DFT results

| Compound | Space group | Method | Bandwidth of hyperbolic dispersion [eV] | Absorptive part ε_2 of the interband dielectric function averaged from 800 to 2500 nm |
|---|---|---|---|---|
| Ga8La3Rh3 | C2/m | r2SCAN | 0.00 | 38 |
| B4MoV2 | Immm | r2SCAN | 0.00 | 42 |